Calculated properties

With r2SCAN+rVV10, we obtain for MnBi$_{2}$Se$_{4}$ [No. 12] a cell volume V (28 atoms) of 739.2 Å³.

With r²SCAN, we obtain for PdTeS [No. 29] a unit cell volume (Z = 4) of 289.4 Å³ and a volume per atom of 24.12 Å³.